First-principles data

[DFT-r2SCAN] TaNbC [P3m1], (0001)-oriented surface, Nb-terminated, with C beneath: work function = 4.62 eV
[r2SCAN+rVV10] GaSn3Sb [C2/m], (11-1) surface: work function = 4.42 eV
[DFT-r2SCAN] Y3Mg3RhCuZn [P-6], (11-20)-oriented surface, terminated by 2 Mg, with RhCuZn beneath: work function = 3.47 eV
[DFT-r2SCAN] CaAs2 [Pnma], (001)-oriented surface, film thickness 5.2 Å: work function = 3.47 eV